Computed values

MoZnAs2 in R3m, (01-12) surface; r2SCAN meta-GGA; specific surface energy 0.79 J m⁻²
hexagonal Zr2TiN in P6_3/mmc, no. 194, (10-13) face; r2SCAN meta-GGA; specific surface energy 1.71 J m⁻²
Al2W3N6 in P6322, (0001) surface; r2SCAN meta-GGA; specific surface energy 2.64 J m⁻²
tetragonal KAu3Ga4 in P4/mmm, no. 123, (102) face; r2SCAN meta-GGA; specific surface energy 0.57 J m⁻²